DFT results

Y4FeAs4O (space group P-4m2, No. 115) by r2SCAN+rVV10 -> unit cell volume 430.4 Å³, number of formula units Z 2
Sr3CaMgIn3 (space group R3m, No. 160) by PET-OMat-S (machine-learned potential) -> unit cell volume (hexagonal axes) 795.0 Å³, number of atoms in the cell 24
LuMoC2 (space group P6_3/mmc, No. 194) by DFT (r2SCAN) -> unit cell volume (8 atoms) 95.12 Å³
Ag2HgSnS3Se (space group Pc, No. 7) by SevenNet-0 (machine-learned potential) -> unit cell volume 431.8 Å³, number of formula units Z 2
CsK2Bi (space group Fm-3m) by TM -> unit cell volume (Z = 4) 656.6 Å³, volume per atom 41.04 Å³
MgZnSe2 (space group Cm, No. 8) by DFT (PBEsol) -> unit cell volume 582.2 Å³, number of formula units Z 6, volume per atom 24.26 Å³
MnOs6Al5 (space group Cmmm, No. 65) by MACE-MPA-0 (machine-learned potential) -> unit cell volume 325.6 Å³, number of atoms in the cell 24, volume per atom 13.57 Å³
BaSr2Zn4 (space group Immm) by DFT (PBEsol) -> unit cell volume 400.6 Å³, number of atoms in the cell 14, volume per atom 28.62 Å³
TiPtGa (space group P6_3/mmc, No. 194) by rSCAN -> unit cell volume 91.21 Å³, number of formula units Z 2
LiYF4 (space group P3, No. 143) by r2SCAN0 -> unit cell volume 197.1 Å³, number of atoms in the cell 18
AlPt5P (space group P4/mmm, No. 123) by DFT (r2SCAN) -> unit cell volume 104.6 Å³, number of atoms in the cell 7
CoPdSi2 (space group P2_1, No. 4) by MACE-MPA-0 (machine-learned potential) -> unit cell volume 98.81 Å³, number of atoms in the cell 8
Tl2PbICl3 (space group Cm) by AM05 -> unit cell volume (Z = 2) 549.9 Å³, volume per atom 39.28 Å³
ε-Bi2O3 by DFT (PBEsol) -> unit cell volume 352.0 Å³, number of formula units Z 4
cubic Cs3AlF6 (space group Fm-3m) by PET-MAD-S 1.6 (machine-learned potential) -> unit cell volume 791.6 Å³, number of atoms in the cell 40, volume per atom 19.79 Å³
Ti2Pd2GaSb (space group I-42d, No. 122) by DFT (r2SCAN) -> unit cell volume (24 atoms) 445.2 Å³, volume per atom 18.55 Å³